Compound  Space group  Method  Result
Ga$_3$Pd$_2$Mg$_2$  C2/m  DFT (r2SCAN)  stiffness coefficient c$_{44}$ 63.3 GPa; stiffness coefficient c$_{55}$ 46.8 GPa; stiffness coefficient c$_{66}$ 31.0 GPa; stiffness coefficient c$_{15}$ -0.2 GPa; stiffness coefficient c$_{25}$ -1.0 GPa; stiffness coefficient c$_{35}$ 30.0 GPa
VTi$_4$N$_4$  I4/m  DFT (r2SCAN)  stiffness coefficient c$_{16}$ 8.9 GPa
Ni$_5$ZrSi$_2$  Immm  DFT (r2SCAN)  stiffness coefficient c$_{44}$ 55.3 GPa; stiffness coefficient c$_{55}$ 116 GPa; stiffness coefficient c$_{66}$ 77.1 GPa
RhV$_{11}$  Immm  DFT (r2SCAN)  stiffness coefficient c$_{44}$ 41.1 GPa; stiffness coefficient c$_{55}$ 85.3 GPa; stiffness coefficient c$_{66}$ 44.1 GPa
C$_{24}$H$_{34}$CoN$_2$O$_{10}$  P$\bar{1}$  r2SCAN+rVV10  stiffness coefficient c$_{45}$ 6.3 GPa; stiffness coefficient c$_{46}$ 7.5 GPa; stiffness coefficient c$_{56}$ 4.5 GPa
BiY$_6$As$_2$Se$_3$  C2/m  r2SCAN+rVV10  stiffness coefficient c$_{11}$ 171 GPa; stiffness coefficient c$_{12}$ 27.5 GPa; stiffness coefficient c$_{13}$ 31.0 GPa; stiffness coefficient c$_{22}$ 142 GPa; stiffness coefficient c$_{23}$ 68.1 GPa; stiffness coefficient c$_{33}$ 134 GPa
Mn$_{11}$TiZr  Cm  DFT (r2SCAN)  stiffness coefficient c$_{44}$ 53.1 GPa; stiffness coefficient c$_{55}$ 66.9 GPa; stiffness coefficient c$_{66}$ 54.2 GPa; stiffness coefficient c$_{15}$ 3.5 GPa; stiffness coefficient c$_{25}$ -11.4 GPa; stiffness coefficient c$_{35}$ 9.6 GPa
Sb2OSeS  No. 12  r2SCAN+rVV10  stiffness coefficient c$_{44}$ 41.2 GPa; stiffness coefficient c$_{55}$ 9.6 GPa; stiffness coefficient c$_{66}$ 14.5 GPa; stiffness coefficient c$_{15}$ -1.1 GPa; stiffness coefficient c$_{25}$ -7.8 GPa; stiffness coefficient c$_{35}$ -6.6 GPa
Zn$_2$ZrGe$_2$  Cmcm  DFT (r2SCAN)  stiffness coefficient c$_{11}$ 206 GPa; stiffness coefficient c$_{12}$ 76.1 GPa; stiffness coefficient c$_{13}$ 67.9 GPa; stiffness coefficient c$_{22}$ 143 GPa; stiffness coefficient c$_{23}$ 76.8 GPa; stiffness coefficient c$_{33}$ 203 GPa
InAg$_2$Ca$_8$  Cm  DFT (r2SCAN)  stiffness coefficient c$_{46}$ 1.9 GPa
ScB12C2  Imma  DFT (r2SCAN)  stiffness coefficient c$_{11}$ 564 GPa; stiffness coefficient c$_{12}$ 54.2 GPa; stiffness coefficient c$_{13}$ 88.6 GPa; stiffness coefficient c$_{22}$ 593 GPa; stiffness coefficient c$_{23}$ 48.7 GPa; stiffness coefficient c$_{33}$ 670 GPa
orthorhombic perovskite FeNaF$_3$  -  r2SCAN+U  stiffness coefficient c$_{11}$ 123 GPa; stiffness coefficient c$_{12}$ 51.7 GPa; stiffness coefficient c$_{13}$ 64.7 GPa; stiffness coefficient c$_{22}$ 106 GPa; stiffness coefficient c$_{23}$ 43.7 GPa; stiffness coefficient c$_{33}$ 97.8 GPa
Al$_5$Ga$_4$Zn$_2$  P$\bar{1}$  DFT (r2SCAN)  stiffness coefficient c$_{24}$ 9.4 GPa; stiffness coefficient c$_{25}$ -1.4 GPa; stiffness coefficient c$_{26}$ -1.0 GPa; stiffness coefficient c$_{34}$ -5.6 GPa; stiffness coefficient c$_{35}$ 0.6 GPa; stiffness coefficient c$_{36}$ 0.7 GPa
Al$_4$FeMn$_3$  P4/mmm  DFT (r2SCAN)  stiffness coefficient c$_{11}$ 234 GPa; stiffness coefficient c$_{12}$ 23.0 GPa; stiffness coefficient c$_{13}$ 85.9 GPa; stiffness coefficient c$_{33}$ 111 GPa; stiffness coefficient c$_{44}$ 112 GPa; stiffness coefficient c$_{66}$ 56.7 GPa
AlCl3  C2/m  r2SCAN+rVV10  stiffness coefficient c$_{46}$ -1.6 GPa
CsFe$_3$Se$_2$O$_6$F$_6$  P$\bar{3}$m1  r2SCAN+U  stiffness coefficient c$_{11}$ 153 GPa; stiffness coefficient c$_{12}$ 57.6 GPa; stiffness coefficient c$_{13}$ 23.6 GPa; stiffness coefficient c$_{33}$ 36.7 GPa; stiffness coefficient c$_{44}$ 17.3 GPa; stiffness coefficient c$_{14}$ 4.4 GPa
C$_6$H$_4$Cl$_2$CuN$_2$S  P2$_1$/m  r2SCAN+rVV10  stiffness coefficient c$_{46}$ -3.3 GPa
Bi2FeAlO6  No. 146  r2SCAN+U  stiffness coefficient c$_{11}$ 260 GPa; stiffness coefficient c$_{12}$ 120 GPa; stiffness coefficient c$_{13}$ 43.0 GPa; stiffness coefficient c$_{33}$ 187 GPa; stiffness coefficient c$_{44}$ 41.1 GPa; stiffness coefficient c$_{14}$ 29.2 GPa
Ti$_8$Gd$_7$O$_{26}$  P1  r2SCAN+U  stiffness coefficient c$_{44}$ 60.7 GPa; stiffness coefficient c$_{55}$ 72.1 GPa; stiffness coefficient c$_{66}$ 69.9 GPa; stiffness coefficient c$_{14}$ 1.4 GPa; stiffness coefficient c$_{15}$ 2.1 GPa; stiffness coefficient c$_{16}$ -11.5 GPa
Y3Pd2Zn4  C2/m  DFT (r2SCAN)  stiffness coefficient c$_{11}$ 108 GPa; stiffness coefficient c$_{12}$ 74.7 GPa; stiffness coefficient c$_{13}$ 59.8 GPa; stiffness coefficient c$_{22}$ 144 GPa; stiffness coefficient c$_{23}$ 74.3 GPa; stiffness coefficient c$_{33}$ 108 GPa
IrScSi$_2$  Pnma  DFT (r2SCAN)  stiffness coefficient c$_{11}$ 330 GPa; stiffness coefficient c$_{12}$ 95.6 GPa; stiffness coefficient c$_{13}$ 61.1 GPa; stiffness coefficient c$_{22}$ 285 GPa; stiffness coefficient c$_{23}$ 82.0 GPa; stiffness coefficient c$_{33}$ 355 GPa
Mn$_5$ON$_4$  Immm  DFT (r2SCAN)  stiffness coefficient c$_{11}$ 325 GPa; stiffness coefficient c$_{12}$ 125 GPa; stiffness coefficient c$_{13}$ 97.5 GPa; stiffness coefficient c$_{22}$ 263 GPa; stiffness coefficient c$_{23}$ 131 GPa; stiffness coefficient c$_{33}$ 320 GPa
EuCu2Si2  I4/mmm  DFT (r2SCAN)  stiffness coefficient c$_{11}$ 195 GPa; stiffness coefficient c$_{12}$ 31.4 GPa; stiffness coefficient c$_{13}$ 70.4 GPa; stiffness coefficient c$_{33}$ 178 GPa; stiffness coefficient c$_{44}$ 80.7 GPa; stiffness coefficient c$_{66}$ 56.4 GPa
Fe$_7$Sb$_{10}$O$_{18}$Br$_8$  P$\bar{1}$  r2SCAN+U+rVV10  stiffness coefficient c$_{24}$ 2.6 GPa; stiffness coefficient c$_{25}$ -5.5 GPa; stiffness coefficient c$_{26}$ 15.7 GPa; stiffness coefficient c$_{34}$ 5.8 GPa; stiffness coefficient c$_{35}$ -15.3 GPa; stiffness coefficient c$_{36}$ 5.5 GPa